Calculated properties

Crystal, Theory, Remark, Result
PbFCl-type LaSF(001) covered by cubic GaN(100), r2SCAN+rVV10, -, work of separation 2.08 J/m²; shortest distance across the interface 1.69 Å; interface dipole 2.32 eV
orthorhombic Ca3GeO(110) covered by trigonal SnSe2(0001), r2SCAN+rVV10, -, work of separation 1.51 J/m²; shortest distance across the interface 2.40 Å; interface dipole 1.78 eV
cubic ZnGa2O4(110) covered by cubic AlAs(110), r2SCAN+rVV10, -, work of separation 1.59 J/m²; shortest distance across the interface 1.80 Å; interface dipole 0.0787 eV
rock salt-structured ZrN(110) covered by Mo(110), r2SCAN+rVV10, -, work of separation 3.87 J/m²; work of adhesion Wad (at most 2γ_metal) 3.87 J/m²; contact angle (CA) 82 deg; separation between the metal and substrate slabs 2.14 Å
P42/mnm RuO2(110) on Fm-3m NbN(100), r2SCAN+rVV10, -, work of separation 3.02 J/m²; shortest distance across the interface 1.85 Å; contact potential difference (CPD) 2.24 eV
cubic Li2Se(111) covered by cubic TiN(100), r2SCAN+rVV10, this method failed a lab check: work of separation, work of separation 0.573 J/m²
hexagonal WSe2(0001) covered by tetragonal KN3(112), r2SCAN+rVV10, -, work of separation 0.271 J/m²; shortest distance across the interface 3.14 Å; interface dipole -0.110 eV
Pnnm NiSb2(010) on Pna21 MgGeN2(010), r2SCAN+rVV10, this method failed a lab check: work of separation, work of separation 1.00 J/m²
tetragonal Zr5Te4(110) covered by hexagonal WN(0001), r2SCAN+rVV10, -, work of separation 2.61 J/m²; shortest distance across the interface 2.08 Å; contact potential difference (CPD) 3.47 eV
I4/mmm NbPd3(112) on P6422 TaSi2(0001), r2SCAN+rVV10, -, work of separation 4.38 J/m²; shortest distance across the interface 2.47 Å; contact potential difference (CPD) 0.67 eV
tetragonal ZnGeP2(100) covered by A15 Nb3Te(100), r2SCAN+rVV10, this method failed a lab check: work of separation, work of separation 3.00 J/m²
FeB-structured TiB(101) covered by K(110), r2SCAN+rVV10, -, work of separation 1.02 J/m²; work of adhesion Wad (at most 2γ_metal) 0.26 J/m²; contact angle (CA) 0 deg; separation between the metal and substrate slabs 2.25 Å
rhombohedral LiCoO2(10-14) covered by B2 YAg(100), r2SCAN+rVV10, this method failed a lab check: work of separation, work of separation 3.28 J/m²
C2/m TaTe2(20-1) on Cmcm Zr3AlN(021), r2SCAN+rVV10, -, work of separation 1.72 J/m²; shortest distance across the interface 2.73 Å; contact potential difference (CPD) 0.86 eV
rhombohedral LaAlO3(0001) covered by cubic NiAl(111), r2SCAN+rVV10, this method failed a lab check: work of separation, work of separation 1.53 J/m²
rhombohedral Ba2NF(10-14) covered by tetragonal BaSrTi2O6(110) [perovskite (100)], r2SCAN+rVV10, -, work of separation 3.10 J/m²; shortest distance across the interface 1.82 Å; interface dipole 2.56 eV
cubic RuAl(100) covered by monoclinic HfTe3(001), r2SCAN+rVV10, -, work of separation 3.24 J/m²; shortest distance across the interface 2.54 Å; contact potential difference (CPD) 0.28 eV
hexagonal BaAgP(0001) covered by trigonal SrMg2As2(0001), r2SCAN+rVV10, -, work of separation 1.23 J/m²; shortest distance across the interface 2.57 Å; interface dipole 1.71 eV
Pbcn W2C(010) on Pnnm CuSe2(010), r2SCAN+rVV10, -, work of separation 2.79 J/m²; shortest distance across the interface 2.06 Å; contact potential difference (CPD) -0.46 eV
"rock-salt MgO(100) covered by L10 MnPt(101), lattice match 2", r2SCAN+rVV10, this method failed a lab check: work of separation, work of separation 1.06 J/m²
F-43m AlSb(111)B on R-3m GeSb2Te4(0001), r2SCAN+rVV10, -, work of separation 0.421 J/m²; shortest distance across the interface 2.67 Å; interface dipole 0.412 eV
olivine-structured BeAl2O4(100) covered by Os(0001), r2SCAN+rVV10, this method failed a lab check: a work of adhesion's change between two substrates, work of separation 1.66 J/m²; work of adhesion Wad (at most 2γ_metal) 1.66 J/m²; contact angle (CA) 123 deg
"orthorhombic MgB4(100) covered by rhombohedral RbHoSe2(0001), lattice match 2", r2SCAN+rVV10, -, work of separation 0.466 J/m²; shortest distance across the interface 3.08 Å
P21/c HfO2(11-1) on I-42d AgInTe2(001), r2SCAN+rVV10, -, work of separation 0.441 J/m²; shortest distance across the interface 2.12 Å; interface dipole -1.12 eV
cubic CsHgF3(110) covered by cubic CdS(110), r2SCAN+rVV10, -, work of separation 0.734 J/m²; shortest distance across the interface 2.16 Å; interface dipole 0.722 eV
cubic GaP(110) covered by tetragonal Bi2O2Te(101), r2SCAN+rVV10, -, work of separation 0.507 J/m²; shortest distance across the interface 2.63 Å; interface dipole -1.08 eV
monoclinic BiSe2(10-1) covered by tetragonal TaO2(110), r2SCAN+rVV10, this method failed a lab check: work of separation, work of separation 1.16 J/m²
"cubic CsPbBr3(110) covered by tetragonal SnF4(001), lattice match 2", r2SCAN+rVV10, -, work of separation 0.228 J/m²; shortest distance across the interface 2.85 Å; interface dipole 0.938 eV
cubic Ca3SnO(100) covered by cubic TiW(100) [bcc (100)], r2SCAN+rVV10, this method failed a lab check: work of separation, work of separation 1.33 J/m²
cubic HfRu(110) covered by cubic TaIr3(110), r2SCAN+rVV10, -, work of separation 5.19 J/m²; shortest distance across the interface 2.56 Å; contact potential difference (CPD) 0.06 eV
cubic SrTiO3(110) covered by β′-NbRu(101), r2SCAN+rVV10, this method failed a lab check: work of separation, work of separation 2.44 J/m²
orthorhombic FeP2(010) covered by cubic PbS(111), r2SCAN+rVV10, -, work of separation 0.426 J/m²; shortest distance across the interface 2.84 Å; interface dipole -1.20 eV